First-principles data

[BEEF-vdW] Sr3Ca3SeTeS4 (C2, #5): volume of the unit cell = 1354 Å³, number of atoms in the cell = 48